Formula	Space group	System	Method	Result
intermetallic ZrNiAuAl	P-6m2	-	r2SCAN meta-GGA	ab-plane electron-phonon resistivity at 300 K 30.18 μΩ-cm; c-axis electron-phonon resistivity at 300 K 95.47 μΩ-cm; electron-phonon coupling constant λ 0.319; electron MFP at 300 K 6.203 nm
antifluorite K2Te	-	H(i)	the study of a defect (r²SCAN, against HSE06's band edges)	mid-gap defect formation energy in the most favourable chemical-potential limit 1.86 eV